hexagonal Ti6PtTe2 (P-62m) by WC -> calculated band gap 0.0 eV
Nb2CP MAX phase by DFT (PBEsol) -> formation energy -0.9 eV per atom
monoclinic Sr2YSbO6 (P2_1/c), temp. 600 K by DFT (r2SCAN) -> frequency below which heat is carried (50%) 57 cm-1, frequency below which heat is carried (90%) 217 cm-1
tetragonal Ti2NbZnN (P4/mmm) by DFT (r2SCAN) -> electrons per atom (filled shells, N 2p) 4.1, band centre from the Fermi level (filled shells, N 2p) -5.81 eV